DFT results

ZnBaGe₂O₆ (No. 148) by r2SCAN -> unit-cell volume (hexagonal axes, Z = 3) 424.6 Å³, volume per atom 14.15 Å³
Si (Ia-3) by r2SCAN -> unit-cell volume 293.3 Å³, number of atoms in the cell 16
lead zinc sulfide (Pb₃ZnS₄) (No. 123) by r2SCAN -> cell volume V 197.9 Å³, number of formula units Z 1
manganese tin sulfide (MnSnS₂) (No. 31) by r2SCAN+rVV10 -> volume of the unit cell 1830 Å³, number of formula units Z 20, volume per atom 22.87 Å³
Th-Zn-Al compound ThZn₂Al₂ (No. 139) by r2SCAN -> unit cell volume (Z = 2) 189.5 Å³
Tm-Au compound TmAu₂ (No. 139) by r2SCAN+D3 -> conventional cell volume (Z = 2) 117.8 Å³
wurtzite AlSb (P63mc) by r2SCAN -> unit-cell volume (4 atoms) 117.9 Å³, volume per atom 29.46 Å³
Mo2CuRh (P4/mmm) by PBEsol -> cell volume 55.25 Å³, number of atoms in the cell 4
cadmium zinc beryllium selenide (CdZnBeSe₃) (No. 20) by r2SCAN+rVV10 -> volume of the unit cell (24 atoms) 531.6 Å³, volume per atom 22.15 Å³
zirconium(IV) selenide (No. 11) by PBEsol -> cell volume 135.0 Å³, number of atoms in the cell 6
Ti-Cu-Zn compound TiCu₂Zn₂ (No. 71) by r2SCAN -> unit cell volume (Z = 2) 135.2 Å³
Mg7In12Sn (R-3) by r2SCAN -> unit cell volume (hexagonal axes, 60 atoms) 1463 Å³
ThCr2Si2-type BaRu2As2 (I4/mmm) by PET-MAD-S 1.6 (machine-learned potential) -> cell volume (Z = 2) 214.8 Å³
barium gallium silicide (Ba₂Ga₃Si) (No. 191) by PET-OMat-S (machine-learned potential) -> cell volume V 340.7 Å³, number of formula units Z 2
K-Ag-Bi compound K₂AgBi (No. 63) by PBEsol -> unit cell volume (16 atoms) 554.2 Å³
barium aluminum tin oxide (BaAl₂SnO₆) (No. 155) by PBE -> unit cell volume (hexagonal axes, 30 atoms) 344.6 Å³